Computed values

| formula | space group | method | result |
|---|---|---|---|
| Li2CdTiO4 | I-42m | r²SCANh | conventional cell volume 188.2 Å³; number of atoms in the cell 16; volume per atom 11.76 Å³ |
| LuSiI | P-3m1 | r²SCAN+rVV10 | conventional cell volume 156.7 Å³; number of atoms in the cell 6 |